r2SCAN+rVV10 run on Al(111)/BiNbO4(100) junction, lattice match 2 finished: shortest distance across = 1.78 Å
r2SCAN+rVV10 run on CuAl2(110)/TiCoSb(110) junction finished: shortest distance across = 2.32 Å, interface dipole = 0.528 eV